DFT results

Crystal & Space group & Case & Functional & Result \\
\hline
LaGe2 & P6/mmm & - & DFT (PBEsol) & lowest optical phonon at the zone centre (negative if imaginary) 26.10 cm⁻¹ \\
cubic ReO$_{3}$ & - & -1.5% [110] uniaxial strain & DFT (PBEsol) & lowest optical phonon at the zone centre (negative if imaginary) 364.2 cm⁻¹; electron-phonon coupling constant λ 0.185; electrons' mean free path at 300 K 28.34 nm \\